Cs2AuSb (Cmcm, #63)
functional: PET-OMat-S (machine-learned potential)
volume: 43.8 Å³ per atom

HfZrO4 (P-4m2), electrons
functional: HSE06 + SOC
Seebeck coefficient at 900 K (doping 1e+18 per cm³): -722 μV/K
Seebeck coefficient at 900 K (doping 1e+19 per cm³): -525 μV/K
Seebeck coefficient at 900 K (doping 1e+20 per cm³): -334 μV/K
Seebeck coefficient at 900 K (doping 1e+21 per cm³): -180 μV/K

YPdCu4 (P-6m2, #187)
functional: r²SCAN
calculated band gap: 0.00 eV

NiPtGe2 (101) (P2_1/m, #11), spin polarization neglected
functional: r²SCAN
surface energy: 1.30 J/m²

Pb3Sn3Se2Te4 (Cm, #8), Bi-on-Pb substitution (Bi_{Pb}) (site 1 of 3), on 1 of 9 sublattice sites
functional: HSE
calculated widest gap near the Fermi level: 0.394 eV
calculated gap between filled and empty levels: 0.000 eV

YAg2In (Fm-3m)
functional: r²SCAN
bulk modulus: 86 GPa

Tl2Sn2S5 (C2/c), share: 15
functional: HSE06 with 15% exact exchange
band gap by HSE06 with 15% exact exchange: 1.81 eV
measured: band gap 1.17 eV

VIrSb (F-43m), at 2.5 GPa
functional: HSE
density of states within about 0.2 eV of the Fermi level: 0.386 states/eV per atom
spin polarisation near the Fermi level: 95.77 %
largest spin moment on one atom: 1.268 μB